Computed values

[r2SCAN+rVV10] C24H32CoN10O10 in P-1, #2: electron density of states mass = 12 m_e, effective density of conduction states at 300 K = 1e+21 per cm³, distance to the next conduction band of its spin = 0.24 eV, distance to the conduction bottom of the other spin = 0.24 eV, hole density of states mass = 11 m_e, effective density of valence states at 300 K = 8.9e+20 per cm³
[r2SCAN+rVV10] NpRbPo2 in R-3m, #166: electron density of states mass = 1.1 m_e, effective density of conduction states at 300 K = 3e+19 per cm³, distance to the next conduction band of its spin = 0.01 eV, hole mass = 0.63 m_e, hole density of states mass = 1.5 m_e, effective density of valence states at 300 K = 4.6e+19 per cm³
[r2SCAN+rVV10] ZrSm3Cs3S8 in R-3m, #166: electron density of states mass = 0.62 m_e, effective density of conduction states at 300 K = 1.2e+19 per cm³, distance to the next conduction band = 0.30 eV, hole mass = 0.93 m_e, hole density of states mass = 2.1 m_e, effective density of valence states at 300 K = 7.7e+19 per cm³
[r2SCAN+U] MnP3O9 in Pccn, #56: electron density of states mass = 7.5 m_e, effective density of conduction states at 300 K = 5.1e+20 per cm³, distance to the next conduction band of its spin = 0.48 eV, hole mass = 3.8 m_e, hole density of states mass = 5.8 m_e, effective density of valence states at 300 K = 3.5e+20 per cm³
[r2SCAN] RuBi3O7 in C222_1, #20: electron density of states mass = 0.72 m_e, effective density of conduction states at 300 K = 1.5e+19 per cm³, distance to the next conduction band of its spin = 0.40 eV, hole mass = 1.8 m_e, hole density of states mass = 3.7 m_e, effective density of valence states at 300 K = 1.8e+20 per cm³
[r2SCAN] CsCuTc2O8 in P-3: electron density of states mass = 3.8 m_e, effective density of conduction states at 300 K = 1.8e+20 per cm³, distance to the next conduction band = 0.24 eV, hole mass = 5.7 m_e, hole density of states mass = 12 m_e, effective density of valence states at 300 K = 1e+21 per cm³
[r2SCAN] SnIn2MgO6 in R3, #146: electron density of states mass = 0.25 m_e, effective density of conduction states at 300 K = 3.1e+18 per cm³, distance to the next conduction band = 3.68 eV, hole mass = 3.1 m_e, hole density of states mass = 10 m_e, effective density of valence states at 300 K = 8.3e+20 per cm³
[r2SCAN] Hg2CdO2(SeO4) in P-1: electron density of states mass = 0.43 m_e, effective density of conduction states at 300 K = 7e+18 per cm³, distance to the next conduction band = 2.21 eV, hole mass = 2.4 m_e, hole density of states mass = 2.9 m_e, effective density of valence states at 300 K = 1.2e+20 per cm³
[r2SCAN] HgP2 in P2_1/c, #14: electron density of states mass = 0.22 m_e, effective density of conduction states at 300 K = 2.5e+18 per cm³, distance to the next conduction band = 0.46 eV, hole mass = 0.26 m_e, hole density of states mass = 0.61 m_e, effective density of valence states at 300 K = 1.2e+19 per cm³
[r2SCAN+rVV10] Cs2N3Cl in P4/mbm, #127: electron density of states mass = 0.75 m_e, effective density of conduction states at 300 K = 1.6e+19 per cm³, distance to the next conduction band = 0.23 eV, hole mass = 3.0 m_e, hole density of states mass = 4.7 m_e, effective density of valence states at 300 K = 2.5e+20 per cm³
[r2SCAN] TcRa2F8 in C2/m, #12: electron density of states mass = 20 m_e, effective density of conduction states at 300 K = 2.3e+21 per cm³, distance to the next conduction band of its spin = 0.12 eV, distance to the conduction bottom of the other spin = 1.13 eV, hole mass = 34 m_e, hole density of states mass = 19 m_e
[r2SCAN+U+rVV10] K2WOCl5 in I4mm: electron density of states mass = 4.2 m_e, effective density of conduction states at 300 K = 2.2e+20 per cm³, distance to the next conduction band of its spin = 0.03 eV, hole mass = 7.9 m_e, hole density of states mass = 8.5 m_e, effective density of valence states at 300 K = 6.2e+20 per cm³
[r2SCAN] TiPuBaO6 in P-31c, #163: electron density of states mass = 10 m_e, effective density of conduction states at 300 K = 8.4e+20 per cm³, distance to the next conduction band of its spin = 0.00 eV, distance to the conduction bottom of the other spin = 0.66 eV, hole mass = 4.5 m_e, hole density of states mass = 2.4 m_e
[r2SCAN+U] W3Ba2O10 in C2/m, #12: electron density of states mass = 4.0 m_e, effective density of conduction states at 300 K = 2e+20 per cm³, distance to the next conduction band of its spin = 0.18 eV, hole mass = 2.3 m_e, hole density of states mass = 6.1 m_e, effective density of valence states at 300 K = 3.8e+20 per cm³
[r2SCAN+rVV10] Ba5As3H in P6_3/mcm, #193: electron density of states mass = 1.5 m_e, effective density of conduction states at 300 K = 4.6e+19 per cm³, distance to the next conduction band = 0.00 eV, hole mass = 0.32 m_e, hole density of states mass = 0.32 m_e, effective density of valence states at 300 K = 4.5e+18 per cm³
[r2SCAN+U] Ac2NiRhO6 in P21/c: electron density of states mass = 14 m_e, effective density of conduction states at 300 K = 1.4e+21 per cm³, distance to the next conduction band of its spin = 0.00 eV, hole mass = 9.5 m_e, hole density of states mass = 10 m_e, effective density of valence states at 300 K = 8.5e+20 per cm³